First-principles data

1. Cd3 Mn1 O4 (I4/mmm): r²SCAN+U magnetic moment per atom 0.00 μB/atom
2. K2BaSnTe4 (I-42m), 119Sn Mössbauer spectrum: r²SCAN+rVV10 Sn IS vs. CaSnO3 or SnO2 1.79 mm/s, Sn quadrupole splitting -0.03 mm/s, principal EFG component Vzz at the Sn site 0.41 ×10²¹ V/m², EFG asymmetry parameter η at the Sn site 0.00
3. Cl3 Y1 (C2/m): DFT-r2SCAN formation enthalpy -2.62 eV/atom; vs measured: formation enthalpy -232.7 kcal/mol (CrCl3 type, 298 K)
4. Ca2 Cu3 Ge4 Rh1 (P-4m2): DFT-r2SCAN B0 93 GPa
5. Cu1 O6 Ra1 Si2 (I4/mmm): r²SCAN+U magnetic moment per atom 0.00 μB/atom
6. Mg4 O12 Sb2 Zn3 (C2/c): DFT-r2SCAN B0 145 GPa
7. Hf3 N6 Sc2 Ti1 (C2/m): DFT-r2SCAN principal EFG component Vzz at the Sc site 0.15 ×10²¹ V/m², EFG asymmetry parameter η at the Sc site 0.64, absolute value of eQV_zz/h at the scandium nucleus 0.818 MHz, highest ν_NQR(Sc) 0.168 MHz, principal EFG component Vzz at the Ti site -0.49 ×10²¹ V/m², EFG asymmetry parameter η at the Ti site 0.01
8. Sb6 Sn1 Te10 (R-3m): r²SCAN+rVV10 shear modulus 21.3 GPa, Young's modulus (Y) 52.5 GPa, Poisson ratio (ν) 0.23, ρ 6.36 g cm⁻³, bulk modulus of elasticity 30.6 GPa, universal anisotropy index (5G_V/GR + KV/KR − 6) 1.7
9. Hf2TiRu3Fe3Si3 (Imm2): DFT-r2SCAN formation enthalpy -0.60 eV/atom
10. As2 Ba1 Ca1 Mg1 (Cmc2_1): derived from diffusion Monte Carlo on cohesion (with LDA's fixed nodes) and from the RPA on formation and cohesion (on r²SCAN's orbitals) cohesive energy missed by the RPA 0.15 eV/atom
11. PtGaTaTe5 (P63mc): r²SCAN+rVV10 ρ 8.12 g cm⁻³, formation energy ΔEcp relative to the most competing phases 100 meV atom⁻¹, E_coh 4.08 eV/atom, density of states at the Fermi energy 0.22 per eV per atom
12. Cr3Si on GaP(001): DFT-r2SCAN γ_int 1.30 J m-2
13. Np1 O3 Rb2 (Cmc2_1): DFT-r2SCAN effective mass of electrons along the crystallographic c axis 2.6 mₑ
14. Ce3 Np1 Rb3 S8 (R-3m): r²SCAN+rVV10 formation enthalpy -2.06 eV/atom
15. Bi1 Na1 O6 Sr1 Zr1 (F-43m): DFT-r2SCAN V/N 14.1 Å³ per atom
16. Ir1 Nb2 S6 (C2/m), nanosheet, 1 layer: rev-vdW-DF2 cleaving energy 0.36 J m-2